Simulation summary

At the r2SCAN level, Ti₃GeN₂ (#194) shows a cell volume V (12 atoms) of 139.2 Å³. According to r2SCAN, Hf₂TaNi (#123) has a cell volume (Z = 1) of 71.68 Å³ and a volume per atom of 17.92 Å³. At the BLYP level, CsLuS₂ (#166) shows a unit cell volume (hexagonal axes) of 359.2 Å³ and a number of formula units Z of 3. According to PET-OMat-S (machine-learned potential), Pb5SnSeS5 (Pm) has a cell volume of 328.0 Å³ and a number of formula units Z of 1. According to LDA, LiRhS₂ (#166) has a volume of the conventional unit cell (hexagonal axes, 12 atoms) of 180.8 Å³. According to PBE, TiRu₂IrO₈ (#10) has a unit cell volume of 129.4 Å³ and a number of atoms in the cell of 12. According to r2SCAN, La₂Rh₂In (#71) has a unit cell volume of 235.3 Å³ and a number of atoms in the cell of 10. At the r2SCAN level, La3NiO (Pm-3m) shows a volume of the conventional unit cell (5 atoms) of 121.4 Å³. At the LAK level, Pb₂HfTiO₆ (#99) shows a volume of the unit cell (10 atoms) of 138.6 Å³ and a volume per atom of 13.86 Å³. According to MACE-MPA-0+D3(BJ) (machine-learned potential), KLiBi₂O₆ (#155) has a unit cell volume (hexagonal axes) of 413.6 Å³ and a number of formula units Z of 3. At the r2SCAN+U level, AlPO4 (P63mc) shows a volume of the unit cell of 210.1 Å³, a number of atoms in the cell of 12 and a volume per atom of 17.51 Å³. At the PBEsol level, Na₂MgGeO₄ (#82) shows a cell volume V of 212.3 Å³, a number of atoms in the cell of 16 and a volume per atom of 13.27 Å³. According to r2SCAN+rVV10, La4Sb2N2S (C2/m) has a cell volume V of 488.7 Å³ and a number of atoms in the cell of 18. At the PBEsol level, CuAu5 (Cmmm) shows a unit cell volume of 193.9 Å³ and a number of atoms in the cell of 12. At the LDA level, Li2TaSe2 (P-4m2) shows a volume of the unit cell (Z = 1) of 95.28 Å³. According to PET-MAD-S 1.6 (machine-learned potential), Na2SeO (P-6m2) has a volume of the conventional unit cell of 150.4 Å³, a number of formula units Z of 2 and a volume per atom of 18.80 Å³.